First-principles data

Formula, Symmetry, Functional, Result
Ir2PtRh, "P4mm, No. 99", r²SCAN, Rh-site field-gradient asymmetry parameter 0.00
AuLa3Ru2, "P4/mmm, No. 123", r²SCAN, Ru-site field-gradient asymmetry parameter 0.00